First-principles data

With DFT-PBEsol, we obtain for K5CuO4 (space group C2/m) a unit-cell volume of 378.1 Å³, a number of formula units Z of 2 and a volume per atom of 18.90 Å³. Calculations on SnPb5Se8 (space group C2/m, #12) with r²SCAN+rVV10 yield a unit-cell volume of 814.3 Å³ and a number of atoms in the cell of 28. With PET-OMAD-S (machine-learned potential), we obtain for Y2MgAl (space group P4/mmm, #123) a unit-cell volume of 98.09 Å³ and a number of atoms in the cell of 4. With DFT-r2SCAN, we obtain for Nb4MoC5 (space group R-3m, #166) a unit-cell volume (hexagonal axes, Z = 3) of 331.8 Å³. With rSCAN, we obtain for B1 PbSe a unit-cell volume (8 atoms) of 235.4 Å³ and a volume per atom of 29.42 Å³. Calculations on CsCuC2 (space group P4/mmm, #123) with MACE-MPA-0 (machine-learned potential) yield a unit-cell volume (4 atoms) of 112.0 Å³. Calculations on AgRhBr4 (space group C2/m, #12) with r²SCAN+rVV10 yield a unit-cell volume (Z = 2) of 302.3 Å³. With DFT-PBEsol, we obtain for cubic LaH2 a unit-cell volume (12 atoms) of 175.2 Å³. Calculations on Au4Ag2ZnCd (space group I4/mmm) with PET-MAD-S 1.6 (machine-learned potential) yield a unit-cell volume of 279.8 Å³ and a number of atoms in the cell of 16. Calculations on TlGeSbI6 (space group P312, #149) with PET-OMat-S (machine-learned potential) yield a unit-cell volume (Z = 1) of 409.6 Å³. With PBE+D3, we obtain for CdSiN2 (space group R3m) a unit-cell volume (hexagonal axes) of 147.1 Å³ and a number of formula units Z of 3. Calculations on MgO (space group P4/mmm, #123) with rVV10 yield a unit-cell volume (2 atoms) of 31.72 Å³. With DFT-PBE, we obtain for Li5Ge2 (space group R-3m) a unit-cell volume (hexagonal axes, 21 atoms) of 314.2 Å³. With DFT (LDA), we obtain for Mg8PbSi3 (space group Pm-3m, #221) a unit-cell volume of 264.7 Å³ and a number of formula units Z of 1. Calculations on NaNbOCl4 (space group C2, #5) with r²SCAN+rVV10 yield a unit-cell volume of 323.3 Å³, a number of atoms in the cell of 14 and a volume per atom of 23.09 Å³. Calculations on Mo2CoNi (space group Pmmm, #47) with SevenNet-l3i5 (machine-learned potential) yield a unit-cell volume of 52.34 Å³ and a number of atoms in the cell of 4. With DFT-PBEsol, we obtain for Mg2ZnAl (space group P63/mmc) a unit-cell volume of 151.4 Å³ and a number of atoms in the cell of 8. Calculations on Cs5GdS4 (space group C2/c, #15) with DFT-PBE yield a unit-cell volume of 1850 Å³ and a number of atoms in the cell of 40. Calculations on PdInPb (space group Ima2, #46) with LAK yield a unit-cell volume (12 atoms) of 288.0 Å³. Calculations on ScCuS2 (space group P3m1) with DFT-PBE yield a unit-cell volume (Z = 1) of 73.58 Å³ and a volume per atom of 18.40 Å³. Calculations on Na2LiAs9 (space group C2/m, #12) with DFT-PBEsol yield a unit-cell volume of 507.3 Å³ and a number of formula units Z of 2. With DFT-PBEsol, we obtain for Zn2N (space group Pnnm, #58) a unit-cell volume of 71.95 Å³ and a number of atoms in the cell of 6. With WC, we obtain for Hg3ZnSe2TeS (space group Pm, #6) a unit-cell volume of 222.0 Å³ and a number of formula units Z of 1. With DFT-r2SCAN, we obtain for CsBaIF2 (space group I4mm, #107) a unit-cell volume (10 atoms) of 314.6 Å³.